Simulation summary

[hybrid DFT (HSE06)] m-hafnium oxide, pair made of the F interstitial and a substitutional Lu impurity at the Hf site (remark: Lu_Hf–F_i(+1) can rearrange into a lower defect; the host may rearrange around Lu_Hf–F_i(+1); a lower state of Lu_Hf–F_i(+1) may be missing; Lu_Hf–F_i can rearrange into a lower defect; F_i(+1) can rearrange into a lower defect; F_i can rearrange into a lower defect): binding energy Eb (isolated defects minus complex) for (Lu_{Hf}-Fᵢ)• from Lu_{Hf}× + Fᵢ• = 0.86 eV
[hybrid DFT (HSE06)] monoclinic ZrO2 (space group P21/c), La on Zr's site next to interstitial H (remark: the host may rearrange around La_Zr–H_i(+2); the host may rearrange around La_Zr(+2)): binding energy Eb (isolated defects minus complex) for Fermi level at the host's own trapped hole's level = 0.02 eV
[hybrid DFT (HSE06)] beta-gallium oxide (space group C2/m), pair made of a substitutional Li impurity at the Ga site and a substitutional C impurity at the O site: binding energy Eb (isolated defects minus complex) for (C_{O}-Li_{Ga})•• from C_{O}•••• + Li_{Ga}′′ = 4.55 eV
[DFT (r2SCAN)] anatase titanium dioxide, pair made of a substitutional N impurity at the O site and a substitutional Mg impurity at the Ti site: binding energy Eb (isolated defects minus complex) for (Mg_{Ti}-N_{O})•• from Mg_{Ti}′′ + N_{O}•••• = 0.97 eV, binding energy Eb (isolated defects minus complex) for (Mg_{Ti}-N_{O})× from Mg_{Ti}′′ + N_{O}•• = 0.58 eV, binding energy Eb (isolated defects minus complex) for (Mg_{Ti}-N_{O})′′′ from Mg_{Ti}′′ + N_{O}′ = -0.54 eV
[hybrid DFT (HSE06)] alpha-quartz silica, pair made of the Cu interstitial and a substitutional Ga impurity at the Si site: binding energy Eb (isolated defects minus complex) for (Ga_{Si}-Cuᵢ)• from Ga_{Si}× + Cuᵢ• = 2.82 eV, binding energy Eb (isolated defects minus complex) for (Ga_{Si}-Cuᵢ)× from Ga_{Si}′ + Cuᵢ• = 1.48 eV
[hybrid DFT (HSE06)] β-Si3N4 (space group P63/m), Ge on Si's site next to O on N's site: binding energy Eb (isolated defects minus complex) for (Ge_{Si}-O_{N})• from Ge_{Si}× + O_{N}• = 0.06 eV
[DFT (r2SCAN)] α-alumina, pair made of a substitutional C impurity at the Al site and a substitutional C impurity at the Al site (remark: C_Al–C_Al(-6) may not be converged; the host may rearrange around C_Al(-3)): binding energy Eb (isolated defects minus complex) for (C_{Al}-C_{Al})′′′′′′ from C_{Al}′′′ + C_{Al}′′′ = 2.78 eV
[hybrid DFT (HSE06)] zinc-blende cadmium telluride (space group F4̄3m), pair made of a substitutional P impurity at the Te site and a substitutional Ag impurity at the Cd site (remark: the host may rearrange around Ag_Cd–P_Te(0); the host may rearrange around P_Te(+1)): binding energy Eb (isolated defects minus complex) for (Ag_{Cd}-P_{Te})× from Ag_{Cd}′ + P_{Te}• = 0.57 eV
[hybrid DFT (HSE06)] boron nitride (BN) (space group F4̄3m), pair made of a substitutional S impurity at the N site and a substitutional S impurity at the N site: binding energy Eb (isolated defects minus complex) for p-type limit, EF = Ev = -0.73 eV, binding energy Eb (isolated defects minus complex) for EF = Ev + Eg/2 = -0.73 eV, binding energy Eb (isolated defects minus complex) for n-type limit, EF = Ec = 0.57 eV, binding energy Eb (isolated defects minus complex) for neutral defects = 0.57 eV
[DFT (r2SCAN)] wurtzite gallium nitride, pair made of a substitutional Zn impurity at the Ga site and a substitutional In impurity at the Ga site: binding energy Eb (isolated defects minus complex) for (In_{Ga}-Zn_{Ga})× from In_{Ga}× + Zn_{Ga}× = 0.01 eV, binding energy Eb (isolated defects minus complex) for (In_{Ga}-Zn_{Ga})′ from In_{Ga}× + Zn_{Ga}′ = -0.01 eV